- Li4Dy3YS8 [R-3m]: DFT-r2SCAN Vzz(Y) 1.03 ×10²¹ V/m², EFG asymmetry (Y) 0.00
- I2S3Tl8 [C2/m]: r²SCAN+rVV10 Vzz(I) 14.8 ×10²¹ V/m², EFG asymmetry (I) 0.32, magnitude of CQ(I) 247 MHz, highest-frequency I NQR line 72.6 MHz
- C34H31NO2 [P1]: r²SCAN+rVV10 Vzz(N) -8.56 ×10²¹ V/m², EFG asymmetry (N) 0.10, magnitude of CQ(N) 4.23 MHz, highest-frequency N NQR line 3.28 MHz
- AuNNb2Ti [P4/mmm]: DFT-r2SCAN Vzz(Ti) -5.97 ×10²¹ V/m², EFG asymmetry (Ti) 0.00, magnitude of CQ(Ti) 35.7 MHz, highest-frequency Ti NQR line 7.64 MHz, Vzz(Nb) -13.2 ×10²¹ V/m², EFG asymmetry (Nb) 0.58
- AuS2Ta [P-6m2]: DFT-r2SCAN Vzz(Ta) -12.9 ×10²¹ V/m², EFG asymmetry (Ta) 0.00, magnitude of CQ(Ta) 992 MHz, highest-frequency Ta NQR line 213 MHz, Vzz(S) 5.94 ×10²¹ V/m², EFG asymmetry (S) 0.00
- Cr2GeS4 [Fd-3m]: DFT-r2SCAN Vzz(Cr) -1.24 ×10²¹ V/m², EFG asymmetry (Cr) 0.00, magnitude of CQ(Cr) 4.49 MHz, highest-frequency Cr NQR line 2.25 MHz, Vzz(Ge) 0.00 ×10²¹ V/m², Vzz(S) 6.85 ×10²¹ V/m²
- InY3 [Immm]: DFT-r2SCAN Vzz(In) 1.17 ×10²¹ V/m², EFG asymmetry (In) 0.80, magnitude of CQ(In) 21.9 MHz, highest-frequency In NQR line 3.45 MHz
- La2Ni9Zr [R-3m]: DFT-r2SCAN Vzz(La) -6.96 ×10²¹ V/m², EFG asymmetry (La) 0.00, magnitude of CQ(La) 34.7 MHz, highest-frequency La NQR line 7.43 MHz, Vzz(Zr) 10.3 ×10²¹ V/m², EFG asymmetry (Zr) 0.00
- Ba3Bi2RuO9 [P-1]: DFT-r2SCAN Vzz(Ru) 1.80 ×10²¹ V/m², EFG asymmetry (Ru) 0.16, magnitude of CQ(Ru) 20.0 MHz, highest-frequency Ru NQR line 5.97 MHz
- LaNiP [P63/mmc]: DFT-r2SCAN Vzz(La) -6.88 ×10²¹ V/m², EFG asymmetry (La) 0.00, magnitude of CQ(La) 34.3 MHz, highest-frequency La NQR line 7.34 MHz, Vzz(Ni) 8.19 ×10²¹ V/m², EFG asymmetry (Ni) 0.00
- CdCl2O2Pb2 [C2/m]: r²SCAN+rVV10 Vzz(Pb) 35.1 ×10²¹ V/m², EFG asymmetry (Pb) 0.95, Vzz(Cd) -19.7 ×10²¹ V/m², EFG asymmetry (Cd) 0.07, Vzz(O) -1.31 ×10²¹ V/m², EFG asymmetry (O) 0.71
- Fr2MoOCl5 [I4mm]: r²SCAN+U+rVV10 Vzz(Fr) 14.4 ×10²¹ V/m², EFG asymmetry (Fr) 0.20, Vzz(Mo) -1.46 ×10²¹ V/m², EFG asymmetry (Mo) 0.00, magnitude of CQ(Mo) 0.776 MHz, highest-frequency Mo NQR line 0.233 MHz
- LaSe2Tl [P63/mmc]: r²SCAN+rVV10 Vzz(Tl) -5.70 ×10²¹ V/m², EFG asymmetry (Tl) 0.00, Vzz(La) 3.48 ×10²¹ V/m², EFG asymmetry (La) 0.00, magnitude of CQ(La) 17.3 MHz, highest-frequency La NQR line 3.71 MHz
- NbNi2Ru [P4/mmm]: DFT-r2SCAN Vzz(Nb) 0.36 ×10²¹ V/m², EFG asymmetry (Nb) 0.00, magnitude of CQ(Nb) 2.75 MHz, highest-frequency Nb NQR line 0.459 MHz, Vzz(Ni) 2.43 ×10²¹ V/m², EFG asymmetry (Ni) 0.13
- Ti2Co3Sn [P-3m1]: DFT-r2SCAN Vzz(Sn) 1.65 ×10²¹ V/m², EFG asymmetry (Sn) 0.00
- Br4Cl2K2Ru [C2/m]: r²SCAN+rVV10 Vzz(K) -0.47 ×10²¹ V/m², EFG asymmetry (K) 0.88, magnitude of CQ(K) 0.683 MHz, highest-frequency K NQR line 0.382 MHz, Vzz(Ru) 17.1 ×10²¹ V/m², EFG asymmetry (Ru) 0.02
- Ca3Ni2Sn3 [C2/m]: DFT-r2SCAN Vzz(Ni) 4.12 ×10²¹ V/m², EFG asymmetry (Ni) 0.78, magnitude of CQ(Ni) 16.1 MHz, highest-frequency Ni NQR line 8.83 MHz
- KLi2AsSe4 [I-42m]: r²SCAN+rVV10 Vzz(K) 0.17 ×10²¹ V/m², EFG asymmetry (K) 0.00, magnitude of CQ(K) 0.247 MHz, highest-frequency K NQR line 0.124 MHz, Vzz(Li) 0.137 ×10²¹ V/m², EFG asymmetry (Li) 0.00
- AlBiMg6 [Amm2]: DFT-r2SCAN Vzz(Al) 2.10 ×10²¹ V/m², EFG asymmetry (Al) 0.20, magnitude of CQ(Al) 7.44 MHz, highest-frequency Al NQR line 2.21 MHz, Vzz(Bi) -8.59 ×10²¹ V/m², EFG asymmetry (Bi) 0.88
- ordered BaIn1.5Ga0.5Al2 [P-4m2]: DFT-r2SCAN Vzz(Ba) 3.06 ×10²¹ V/m², EFG asymmetry (Ba) 0.11, magnitude of CQ(Ba) 17.5 MHz, highest-frequency Ba NQR line 8.76 MHz, Vzz(Ga) -7.21 ×10²¹ V/m², EFG asymmetry (Ga) 0.00
- Ce3LaNa4S8 [R-3m]: DFT-r2SCAN Vzz(La) 5.15 ×10²¹ V/m², EFG asymmetry (La) 0.00, magnitude of CQ(La) 25.6 MHz, highest-frequency La NQR line 5.49 MHz
- AsMgMn2O4 [C2/c]: r²SCAN+U Vzz(Mg) 3.44 ×10²¹ V/m², EFG asymmetry (Mg) 0.30, magnitude of CQ(Mg) 16.6 MHz, highest-frequency Mg NQR line 4.88 MHz, Vzz(As) -33.4 ×10²¹ V/m², EFG asymmetry (As) 0.08
- C13H15NO4S [P21]: r²SCAN+rVV10 Vzz(N) -8.21 ×10²¹ V/m², EFG asymmetry (N) 0.32, magnitude of CQ(N) 4.06 MHz, highest-frequency N NQR line 3.36 MHz, Vzz(S) 20.4 ×10²¹ V/m², EFG asymmetry (S) 0.62
- CaKS4Sb [P21/m]: r²SCAN+rVV10 Vzz(K) 0.72 ×10²¹ V/m², EFG asymmetry (K) 0.88, magnitude of CQ(K) 1.05 MHz, highest-frequency K NQR line 0.587 MHz, Vzz(Ca) 1.88 ×10²¹ V/m², EFG asymmetry (Ca) 0.84